Simulation summary

Within rVV10, Sn4S2TeSe (Pm) is found to have a cell volume of 232.6 Å³ and a number of atoms in the cell of 8.

Within r2SCAN, tetragonal MnH2 (I4/mmm) (remark: not the ground state) is found to have a cell volume (Z = 2) of 42.37 Å³ and a volume per atom of 7.061 Å³.

orthorhombic InSbSeTe2 (Imm2) was studied in PET-MAD-S 1.6 (machine-learned potential), where its unit cell volume (20 atoms) equals 583.2 Å³.

Within LDA, Cd4P2I3 (Pbca) is found to have a cell volume V of 1958 Å³ and a number of formula units Z of 8.

monoclinic NaC2S2 (C2/m) was studied in LDA, where its volume of the unit cell (Z = 4) equals 358.6 Å³.

Within r2SCAN, trigonal ScGeIO6 (P312) is found to have a cell volume of 117.5 Å³ and a number of atoms in the cell of 9.

Within PBEsol, Ti2IrSi5 (C222) is found to have a conventional cell volume of 215.9 Å³ and a number of formula units Z of 2.

Within PBE, LiMg2Pd (Fm-3m) is found to have a cell volume V of 273.6 Å³, a number of atoms in the cell of 16 and a volume per atom of 17.10 Å³.